DFT results

With r²SCAN, we obtain for Sm3Sb5O12 (space group I-43m) a hydrostatic bulk modulus of 67.6 GPa.